First-principles data

Rb2InAlSe4 in Fddd; r2SCAN+rVV10; average Bader volume of Rb 31.2 Å³; average Bader volume of In 20.3 Å³; average Bader volume of Al 6.2 Å³; average Bader volume of Se 43.1 Å³
La5Sn3Se in P6_3/mcm; DFT-r2SCAN; average Bader volume of La 25.8 Å³; average Bader volume of Sn 44.2 Å³; average Bader volume of Se 28.7 Å³
Na2Ca3Ta2O9 in R32; DFT-r2SCAN; average Bader volume of Na 9.8 Å³; average Bader volume of Ca 12.1 Å³; average Bader volume of Ta 10.1 Å³; average Bader volume of O 16.5 Å³
YPt2Sn in Cmcm; DFT-r2SCAN; average Bader volume of Y 14.2 Å³; average Bader volume of Pt 23.9 Å³; average Bader volume of Sn 18.6 Å³